First-principles data

## monoclinic La4IrSb in P21/m
r²SCAN results
E above hull: 90 meV/atom
atomization energy per atom: 5.05 eV per atom
density of states at the Fermi energy: 0.84 per eV per atom
Sommerfeld constant without mass enhancement: 11.88 mJ/(mol K²)
density: 7.34 g/cm3
E_form (SOC): -0.813 eV per atom

## monoclinic Be2TeO in Cm
r²SCAN results
directionally averaged linear coefficient of thermal expansion (CTE) at room temperature: 6.805 ×10⁻⁶ K⁻¹
average Grüneisen parameter at room temperature: 0.599
constant-pressure heat capacity at room temperature: 71.64 J/(mol K)
third-law entropy at 298.15 K: 78.12 J/(mol K)

## hexagonal Cs2HfGe3O9 in P63/m
r²SCAN results
phonon entropy at 50 K: 50 J/(mol K)
phonon entropy at 100 K: 130 J/(mol K)
phonon entropy at 200 K: 268 J/(mol K)
phonon entropy at 298 K: 374 J/(mol K)
phonon entropy at 600 K: 597 J/(mol K)
phonon entropy at 1000 K: 777 J/(mol K)

## cubic ordered In0.75Ga0.25N in P-43m
PBEsol results
directionally averaged linear coefficient of thermal expansion (CTE) at room temperature: 4.060 ×10⁻⁶ K⁻¹
average Grüneisen parameter at room temperature: 0.799
constant-pressure heat capacity at room temperature: 38.58 J/(mol K)
third-law entropy at 298.15 K: 42.68 J/(mol K)

## cubic La12MgCo6 in Im-3
r²SCAN results
E above hull: 52 meV/atom
atomization energy per atom: 4.08 eV per atom
density of states at the Fermi energy: 0.87 per eV per atom
Sommerfeld constant without mass enhancement: 38.9 mJ/(mol K²)
density: 6.32 g/cm3

## amorphous La43Al37Hf20 oxide
r2SCAN+rVV10 results
remark: a learned potential made the glass
vibrational entropy at room temperature: 2.50 k_B per atom
zero-point energy: 67.9 meV/atom

## orthorhombic HoAlGe in Cmcm
r²SCAN results
E above hull: 0.0 meV/atom
density of states at the Fermi energy: 0.25 per eV per atom
Sommerfeld constant without mass enhancement: 1.77 mJ/(mol K²)
density: 7.37 g/cm3

## CsCl-type ZrZn
ab initio molecular dynamics (r2SCAN, at a learned potential's melting point) results
enthalpy of fusion from ab initio molecular dynamics: 41.6 kJ/mol
volume change on melting: 4.8 %
solid-phase volume Vs at the calculated Tm (AIMD): 19.23 Å3/atom
melt density from ab initio molecular dynamics at the calculated melting temperature: 6.45 g/cm3
mean atomic D_liq at the calculated Tm (ab initio MD): 0.9 10⁻⁵ cm²/s
AIMD density of states at the Fermi level of the liquid at the calculated melting point: 0.84 per eV and atom

## orthorhombic Rb2Se3 in Cmc21
r2SCAN+rVV10 results
CV at 50 K: 72.0 J/(mol K)
CV at 100 K: 102.5 J/(mol K)
CV at 200 K: 118.0 J/(mol K)
CV at 298 K: 121.5 J/(mol K)
CV at 600 K: 124.0 J/(mol K)
CV at 1000 K: 124.5 J/(mol K)

## cubic Li2EuPb in Fm-3m
r²SCAN results
E above hull: 0.0 meV/atom
atomization energy per atom: 2.54 eV per atom
density of states at the Fermi energy: 0.13 per eV per atom
Sommerfeld constant without mass enhancement: 1.20 mJ/(mol K²)
density: 6.87 g/cm3
E_form (SOC): -0.512 eV per atom

## tetragonal YRhIr2B in P4/mmm
r²SCAN results
E above hull: 10 meV/atom
atomization energy per atom: 6.76 eV per atom
density of states at the Fermi energy: 0.58 per eV per atom
Sommerfeld constant without mass enhancement: 6.80 mJ/(mol K²)
density: 13.23 g/cm3
E_form (SOC): -0.731 eV per atom

## orthorhombic W2IrRu in Cmmm
PET-OMAD-S (machine-learned potential) results
minimum optical phonon frequency ω_min at the Γ point (imaginary modes negative): 70.68 cm-1
directionally averaged linear coefficient of thermal expansion (CTE) at room temperature: 6.421 ×10⁻⁶ K⁻¹
average Grüneisen parameter at room temperature: 2.279
constant-pressure heat capacity at room temperature: 96.88 J/(mol K)
third-law entropy at 298.15 K: 142.96 J/(mol K)

## monoclinic SrCo4O8 in C2/m
r2SCAN+U results
phonon entropy at 50 K: 12 J/(mol K)
phonon entropy at 100 K: 40 J/(mol K)
phonon entropy at 200 K: 114 J/(mol K)
phonon entropy at 298 K: 191 J/(mol K)
phonon entropy at 600 K: 376 J/(mol K)
phonon entropy at 1000 K: 532 J/(mol K)

## tetragonal ScMgRu4Ga2 in P4/mmm
r²SCAN results
E above hull: 117 meV/atom
atomization energy per atom: 4.85 eV per atom
density of states at the Fermi energy: 0.97 per eV per atom
Sommerfeld constant without mass enhancement: 18.24 mJ/(mol K²)
density: 8.79 g/cm3

## horváthite-(Y) (NaY(CO3)F2)
r²SCAN results
phonon entropy at 50 K: 12.8 J/(mol K)
phonon entropy at 100 K: 47.2 J/(mol K)
phonon entropy at 200 K: 116.0 J/(mol K)
phonon entropy at 298 K: 170.4 J/(mol K)
phonon entropy at 600 K: 283.2 J/(mol K)
phonon entropy at 1000 K: 376.8 J/(mol K)

## orthorhombic Y4C5 in Pbam
r²SCAN results
E above hull: 0.0 meV/atom
atomization energy per atom: 6.53 eV per atom
density of states at the Fermi energy: 0.35 per eV per atom
Sommerfeld constant without mass enhancement: 7.38 mJ/(mol K²)
density: 4.77 g/cm3

## monoclinic Rh2Pt4Sb in C2/m
r²SCAN results
E above hull: 45 meV/atom
atomization energy per atom: 5.29 eV per atom
density of states at the Fermi energy: 1.03 per eV per atom
Sommerfeld constant without mass enhancement: 17.01 mJ/(mol K²)
density: 16.99 g/cm3
E_form (SOC): -0.114 eV per atom

## monoclinic BaMnSiSe4 in P21/m
r2SCAN+rVV10 results
phonon entropy at 50 K: 46.9 J/(mol K)
phonon entropy at 100 K: 114.8 J/(mol K)
phonon entropy at 200 K: 210.7 J/(mol K)
phonon entropy at 298 K: 273.7 J/(mol K)
phonon entropy at 600 K: 391.3 J/(mol K)
phonon entropy at 1000 K: 479.5 J/(mol K)

## MgCu2SiS2Se2 in Fmm2
PBEsol results
minimum optical phonon frequency ω_min at the Γ point (imaginary modes negative): 57.22 cm-1
directionally averaged linear coefficient of thermal expansion (CTE) at room temperature: 6.516 ×10⁻⁶ K⁻¹
average Grüneisen parameter at room temperature: 0.778
constant-pressure heat capacity at room temperature: 180.08 J/(mol K)
third-law entropy at 298.15 K: 247.60 J/(mol K)

## orthorhombic SrAg5Zn7 in Imm2
r²SCAN results
E above hull: 99 meV/atom
atomization energy per atom: 2.10 eV per atom
density of states at the Fermi energy: 0.39 per eV per atom
Sommerfeld constant without mass enhancement: 11.8 mJ/(mol K²)
density: 7.79 g/cm3

## InBi in F-43m
r2SCAN+rVV10 results
E above hull: 0.0 meV/atom
atomization energy per atom: 2.64 eV per atom
density of states at the Fermi energy: 0.02 per eV per atom
Sommerfeld constant without mass enhancement: 0.10 mJ/(mol K²)
density: 7.11 g/cm3
E_form (SOC): -0.033 eV per atom

## orthorhombic MgNi2O3(O2) in Cmcm
r²SCAN results
E above hull: 232 meV/atom
atomization energy per atom: 4.36 eV per atom
density of states at the Fermi energy: 0.39 per eV per atom
Sommerfeld constant without mass enhancement: 7.44 mJ/(mol K²)
density: 3.61 g/cm3

## amorphous Zn77Sn23 oxide
r2SCAN+rVV10 results
remark: a learned potential made the glass
vibrational entropy at room temperature: 2.72 k_B per atom
zero-point energy: 60.4 meV/atom

## monoclinic AgSiF5 in C2/c
r²SCAN results
phonon entropy at 50 K: 23.1 J/(mol K)
phonon entropy at 100 K: 57.4 J/(mol K)
phonon entropy at 200 K: 116.9 J/(mol K)
phonon entropy at 298 K: 165.9 J/(mol K)
phonon entropy at 600 K: 270.2 J/(mol K)
phonon entropy at 1000 K: 354.9 J/(mol K)